First-principles data

With r²SCAN, we obtain for IrCuZn (space group P3m1) an energy above hull of 104 meV/atom, a cohesive energy of 4.22 eV/atom, a states at Fermi level of 0.57 per eV per atom, an unenhanced Sommerfeld coefficient of 4.02 mJ/(mol K²), a density of 13.46 g/cm³ and a formation energy with spin-orbit coupling of -0.064 eV/atom.